First-principles data

When cadmium diphosphide (space group I4_122) is calculated with DFT (r2SCAN), the unit cell volume (Z = 4) is 269.1 Å³. When TiCo2In (space group Fm-3m) is calculated with MS2, the unit cell volume is 219.1 Å³ and the number of formula units Z is 4. We ran DFT (r2SCAN) on MnFeO3 (space group R3) and found that its cell volume (hexagonal axes) is 594.0 Å³ and its number of atoms in the cell is 60. When Nb2Mo2Se7Te (space group Pm) is calculated with GFN1-xTB (tight binding) (remark: doubtful: it relaxed to a cell whose proportions differ from the given one's by over 8%), the unit-cell volume is 225.2 Å³ and the number of formula units Z is 1. We ran r2SCAN-L on BeCd3S4 (space group I-42m) and found that its unit cell volume (16 atoms) is 354.7 Å³ and its volume per atom is 22.17 Å³. When Janus SnSSe (space group P3m1) is calculated with DFT (LDA), the unit cell volume is 69.80 Å³ and the number of formula units Z is 1. When ZnGaGeN3 (space group P21) is calculated with DFT (r2SCAN), the unit cell volume (24 atoms) is 272.9 Å³ and the volume per atom is 11.37 Å³. We ran DFT (r2SCAN) on Ni3Sn2Te2 (space group R-3m) and found that its conventional cell volume (hexagonal axes) is 405.9 Å³ and its number of atoms in the cell is 21.